Computed values

* VO2 (Fd-3m): r²SCAN+U theoretical density 2.03 g/cm^3, energy relative to competing phases 125 meV/atom, DOS at EF 0.20 per eV per atom; vs measured: VO2 (P21/c): density = 4.68 g/cm³